Simulation summary

According to r²SCAN, Ni1 Zn3 [#225] has a unit cell volume of 201.1 Å³ and a number of atoms in the cell of 16.
At the HSE level, Rh3 Sn4 [#166] shows a conventional cell volume (hexagonal axes) of 391.4 Å³ and a number of atoms in the cell of 21.